Simulation summary

With r2SCAN+U+rVV10 shifted to the HSE06 gap, we obtain for tetragonal NaTl$_2$MnCl$_6$ (space group I4/m) a calculated absorption onset relative to the band gap of 0.10 eV, an E$_{onset}$ (direct absorption, α = 10/μm) of 2.84 eV, an optical absorption coefficient for vertical transitions at a wavelength of 589 nm of 2.5 per μm and an ideal solar cell efficiency for a 0.5 μm thick absorber with direct absorption only of 25.1 %.
Calculations on monoclinic TaTe$_2$Cl$_2$ (space group C2/m) with r2SCAN+rVV10 shifted to the HSE06 gap yield a calculated absorption onset relative to the band gap of 0.05 eV, an E$_{onset}$ (direct absorption, α = 10/μm) of 2.26 eV, an optical absorption coefficient for vertical transitions at a wavelength of 589 nm of 1.9 per μm and an ideal solar cell efficiency for a 0.5 μm thick absorber with direct absorption only of 16.4 %.
Calculations on triclinic Sr$_2$Sn(Se$_4$)(OH)$_6$·6H$_2$O (space group P$\bar{1}$) with r2SCAN+rVV10 shifted to the HSE06 gap yield a calculated absorption onset relative to the band gap of 1.04 eV, an E$_{onset}$ (direct absorption, α = 10/μm) of 3.36 eV, an optical absorption coefficient for vertical transitions at a wavelength of 589 nm of 0.64 per μm and an ideal solar cell efficiency for a 0.5 μm thick absorber with direct absorption only of 14.5 %.
With r2SCAN+U shifted to the HSE06 gap, we obtain for triclinic Li$_2$AgNiCl$_6$ (space group P1) a calculated absorption onset relative to the band gap of 0.11 eV, an E$_{onset}$ (direct absorption, α = 10/μm) of 1.55 eV, an optical absorption coefficient for vertical transitions at a wavelength of 589 nm of 17 per μm and an ideal solar cell efficiency for a 0.5 μm thick absorber with direct absorption only of 29.8 %.
With r2SCAN+rVV10 shifted to the HSE06 gap, we obtain for monoclinic Cs$_2$Na$_2$PuS$_4$ (space group C2/m) a calculated absorption onset relative to the band gap of 0.07 eV, an E$_{onset}$ (direct absorption, α = 10/μm) of 2.38 eV, an optical absorption coefficient for vertical transitions at a wavelength of 589 nm of 0.55 per μm and an ideal solar cell efficiency for a 0.5 μm thick absorber with direct absorption only of 19.5 %.
Calculations on triclinic V$_6$O$_7$F$_5$ (space group P1) with r2SCAN+U shifted to the HSE06 gap yield a calculated absorption onset relative to the band gap of 0.08 eV, an E$_{onset}$ (direct absorption, α = 10/μm) of 1.49 eV, an optical absorption coefficient for vertical transitions at a wavelength of 589 nm of 25 per μm and an ideal solar cell efficiency for a 0.5 μm thick absorber with direct absorption only of 30.4 %.
Calculations on monoclinic Tl$_3$Nd$_2$NpS$_6$ (space group C2/m) with r2SCAN+rVV10 shifted to the HSE06 gap (remark: 4f levels left out) yield a calculated absorption onset relative to the band gap of 0.03 eV, an E$_{onset}$ (direct absorption, α = 10/μm) of 2.48 eV, an optical absorption coefficient for vertical transitions at a wavelength of 589 nm of 0.00 per μm and an ideal solar cell efficiency for a 0.5 μm thick absorber with direct absorption only of 15.3 %.
With r2SCAN+rVV10 shifted to the HSE06 gap, we obtain for UY₂Rb₃Te₆ (space group C2/m, #12) a calculated absorption onset relative to the band gap of 0.06 eV, an E$_{onset}$ (direct absorption, α = 10/μm) of 3.54 eV, an optical absorption coefficient for vertical transitions at a wavelength of 589 nm of 2.8 per μm and an ideal solar cell efficiency for a 0.5 μm thick absorber with direct absorption only of 27.4 %.
Calculations on orthorhombic Cm$_2$SnS$_5$ (space group Pbam) with r2SCAN shifted to the HSE06 gap yield a calculated absorption onset relative to the band gap of 0.36 eV, an E$_{onset}$ (direct absorption, α = 10/μm) of 2.44 eV, an optical absorption coefficient for vertical transitions at a wavelength of 589 nm of 3.7 per μm and an ideal solar cell efficiency for a 0.5 μm thick absorber with direct absorption only of 19.9 %.
Calculations on tetragonal Fr$_3$KPo$_2$ (space group P$\bar{4}$m2) with r2SCAN shifted to the HSE06 gap + spin-orbit coupling yield a calculated absorption onset relative to the band gap of 0.38 eV, an E$_{onset}$ (direct absorption, α = 10/μm) of 2.65 eV, an optical absorption coefficient for vertical transitions at a wavelength of 589 nm of 5.7 per μm and an ideal solar cell efficiency for a 0.5 μm thick absorber with direct absorption only of 21.7 %.
Calculations on monoclinic BaAmO$_3$ (space group C2/c) with r2SCAN shifted to the HSE06 gap yield a calculated absorption onset relative to the band gap of 0.23 eV, an E$_{onset}$ (direct absorption, α = 10/μm) of 2.76 eV, an optical absorption coefficient for vertical transitions at a wavelength of 589 nm of 0.00 per μm and an ideal solar cell efficiency for a 0.5 μm thick absorber with direct absorption only of 7.6 %.
Calculations on orthorhombic PdSeS (space group P2$_1$2$_1$2$_1$) with r2SCAN+rVV10 shifted to the HSE06 gap yield a calculated absorption onset relative to the band gap of 0.84 eV, an E$_{onset}$ (direct absorption, α = 10/μm) of 1.93 eV, an optical absorption coefficient for vertical transitions at a wavelength of 589 nm of 15 per μm and an ideal solar cell efficiency for a 0.5 μm thick absorber with direct absorption only of 11.2 %.
Calculations on tetragonal LaBiOTe$_2$ (space group P4/nmm) with r2SCAN+rVV10 shifted to the HSE06 gap yield a calculated absorption onset relative to the band gap of 0.01 eV, an E$_{onset}$ (direct absorption, α = 10/μm) of 0.99 eV, an optical absorption coefficient for vertical transitions at a wavelength of 589 nm of 57 per μm and an ideal solar cell efficiency for a 0.5 μm thick absorber with direct absorption only of 30.2 %.
With r2SCAN+rVV10 shifted to the HSE06 gap, we obtain for YAuTe2 (space group Cm) a calculated absorption onset relative to the band gap of 0.30 eV, an E$_{onset}$ (direct absorption, α = 10/μm) of 1.91 eV, an optical absorption coefficient for vertical transitions at a wavelength of 589 nm of 17 per μm and an ideal solar cell efficiency for a 0.5 μm thick absorber with direct absorption only of 14.3 %.
Calculations on KLiWBr6 (space group P-31c) with r2SCAN+U+rVV10 shifted to the HSE06 gap yield a calculated absorption onset relative to the band gap of 0.25 eV, an E$_{onset}$ (direct absorption, α = 10/μm) of 3.57 eV, an optical absorption coefficient for vertical transitions at a wavelength of 589 nm of 2.7 per μm and an ideal solar cell efficiency for a 0.5 μm thick absorber with direct absorption only of 19.9 %.
With r2SCAN shifted to the HSE06 gap, we obtain for triclinic Y$_6$CrGe$_2$S$_{14}$ (space group P1) a calculated absorption onset relative to the band gap of 0.02 eV, an E$_{onset}$ (direct absorption, α = 10/μm) of 4.19 eV, an optical absorption coefficient for vertical transitions at a wavelength of 589 nm of 2.9 per μm and an ideal solar cell efficiency for a 0.5 μm thick absorber with direct absorption only of 23.5 %.